At the r2SCAN meta-GGA level, Sr₂InReN₄ (P1̄, triclinic) shows a volume of the conventional unit cell of 292.2 Å³ and a number of formula units Z of 2. According to HSE06 hybrid DFT, rutile TiO₂ (P4₂/mnm, tetragonal) has a volume of the conventional unit cell of 61.78 Å³ and a number of atoms in the cell of 6. At the r2SCAN meta-GGA level, La₂(SO₄)(SeO₃)₂ (C2/c, monoclinic) shows a volume of the conventional unit cell (60 atoms) of 866.4 Å³. At the r2SCAN meta-GGA level, TaW₇ (I4/mmm, tetragonal) shows a volume of the conventional unit cell (Z = 2) of 257.7 Å³.